Q: What does r2SCAN give for Y2Zr3Si3 [Cmcm]?
A: The conventional cell volume (Z = 4) is 677.1 Å³.

Q: What does PBEsol give for La₁₂PdAuIn₄ [P6̄2m]?
A: The conventional cell volume (18 atoms) is 541.0 Å³ and the volume per atom is 30.06 Å³.

Task: estimate the PBEsol result for Zr₄FeNiBi₂ [Pm].
Answer: conventional cell volume 162.4 Å³ and number of formula units Z 1

Q: What does revPBE+D3 give for Na₃Li(SO₄)₂·6H₂O [R3c]?
A: The conventional cell volume (hexagonal axes) is 1864 Å³ and the number of formula units Z is 6.

Task: estimate the PBEsol result for Zr₂Au [I4/mmm].
Answer: conventional cell volume 122.9 Å³, number of formula units Z 2 and volume per atom 20.49 Å³

Q: What does r2SCAN+rVV10 give for CrSeCl [Pmmn]?
A: The conventional cell volume (6 atoms) is 128.3 Å³ and the volume per atom is 21.38 Å³.

Task: estimate the rVV10 result for Hg₄Si₃GeTe₄ [P3m1].
Answer: conventional cell volume 343.9 Å³ and number of atoms in the cell 12

Task: estimate the r2SCAN+rVV10 result for LuH2S2Cl [P21/m].
Answer: conventional cell volume 209.3 Å³, number of atoms in the cell 12 and volume per atom 17.44 Å³

Q: What does PET-MAD-S 1.6 (machine-learned potential) give for LaMg₃ [P6₃/mmc]?
A: The conventional cell volume (Z = 2) is 218.2 Å³.

Task: estimate the MACE-MPA-0 (machine-learned potential) result for D022 VAl3 [I4/mmm].
Answer: conventional cell volume 113.8 Å³ and number of atoms in the cell 8

Q: What does MACE-MPA-0 (machine-learned potential) give for ZrSnSe4 [I-4] (remark: doubtful: it relaxed to a cell whose proportions differ from the given one's by over 8%)?
A: The conventional cell volume is 476.2 Å³ and the number of formula units Z is 2.

Q: What does r2SCAN+rVV10 give for Cu₂SeS₃ [P2₁]?
A: The conventional cell volume is 199.9 Å³ and the number of formula units Z is 2.

Q: What does r2SCAN+D3(BJ) give for Ba₂HfTaO₆ [P4/mmm]?
A: The conventional cell volume (10 atoms) is 140.2 Å³.

Task: estimate the r2SCAN result for Zr₂Ta₃NbN₆ [P6̄m2].
Answer: conventional cell volume (12 atoms) 132.2 Å³

Q: What does r2SCAN give for Ra2CmSbO6 [Fm-3m]?
A: The conventional cell volume is 646.0 Å³ and the number of atoms in the cell is 40.

Q: What does r2SCAN give for Li₃MgNi₄O₈ [R3̄m]?
A: The conventional cell volume (hexagonal axes) is 410.4 Å³ and the number of formula units Z is 3.

Task: estimate the PET-OMat-S (machine-learned potential) result for Hf₂ZnGa [Amm2].
Answer: conventional cell volume (Z = 2) 148.0 Å³ and volume per atom 18.50 Å³

Task: estimate the r2SCAN+rVV10 result for Ba₃SrPd [Pmn2₁].
Answer: conventional cell volume (Z = 2) 510.4 Å³

Task: estimate the r2SCAN+rVV10 result for LuNi4Al [F-43m].
Answer: conventional cell volume (Z = 4) 310.5 Å³

Q: What does PET-OMAD-S (machine-learned potential) give for Hf₂SnSiO₈ [I4̄m2]?
A: The conventional cell volume is 284.2 Å³ and the number of formula units Z is 2.

Q: What does r2SCAN+rVV10 give for Hf₂AgGa [Fm3̄m]?
A: The conventional cell volume is 296.3 Å³, the number of formula units Z is 4 and the volume per atom is 18.52 Å³.

Q: What does r2SCAN give for FeRhP₆ [C2/m]?
A: The conventional cell volume is 491.8 Å³ and the number of formula units Z is 4.

Q: What does PBEsol give for MnCoSi [Cm] (remark: not the ground state; doubtful)?
A: The conventional cell volume (Z = 4) is 127.2 Å³.

Q: What does HSE06 give for La2MgSnO6 [P21/c]?
A: The conventional cell volume is 258.8 Å³ and the number of atoms in the cell is 20.

Task: estimate the HSE06 result for ordered LaSe₀.₅S₁.₅ [Imm2].
Answer: conventional cell volume 324.7 Å³ and number of atoms in the cell 12

Q: What does r2SCAN give for ordered Zr₀.₅Hf₀.₅O₂ [P4/mmm]?
A: The conventional cell volume is 65.30 Å³ and the number of atoms in the cell is 6.

Task: estimate the PBEsol result for HgS [P63mc].
Answer: conventional cell volume 306.4 Å³, number of atoms in the cell 12 and volume per atom 25.54 Å³

Task: estimate the HISS result for stannite copper zinc germanium sulfide [I4̄2m].
Answer: conventional cell volume (16 atoms) 298.1 Å³

Q: What does MACE-MPA-0 (machine-learned potential) give for Sn₂GeSi₅ [Cm]?
A: The conventional cell volume is 385.7 Å³, the number of formula units Z is 2 and the volume per atom is 24.11 Å³.

Task: estimate the r2SCAN+rVV10 result for NiIrTaTe2 [P63mc].
Answer: conventional cell volume (10 atoms) 211.9 Å³

Task: estimate the r2SCAN result for GeWO₄ [Cc].
Answer: conventional cell volume (Z = 4) 314.6 Å³

Task: estimate the PBEsol result for Ag₃Cd₂PO₆ [C2/m].
Answer: conventional cell volume (Z = 2) 316.9 Å³ and volume per atom 13.20 Å³